{"compound": "BiCa2BaNa3Sb2", "space_group": "Amm2, #38", "method": "r2SCAN+rVV10 shifted to the HSE06 gap", "n (E ∥ a, λ = 589 nm)": 3.89, "real part of the refractive index for E ∥ b at 589 nm": 4.29, "refractive index along the c axis at 589 nm": 4.10}